Formula; Symmetry; System; Theory; Remark; Seebeck coefficient S at T = 600 K and doping concentration 1e+18 cm⁻³ [μV/K]; Seebeck coefficient S at T = 600 K and doping concentration 1e+19 cm⁻³ [μV/K]; Seebeck coefficient S at T = 600 K and doping concentration 1e+20 cm⁻³ [μV/K]; Seebeck coefficient S at T = 600 K and doping concentration 1e+21 cm⁻³ [μV/K]
BaHfN2; P4/nmm; electrons; HSE06 + SOC; -; -522; -324; -136; -57
Rb3Co(CN)6; P2_1/c, no. 14; conduction electrons; HSE06 + SOC; The electrons are so heavy that they may hop rather than move in bands, which the calculation assumes; -800; -602; -403; -202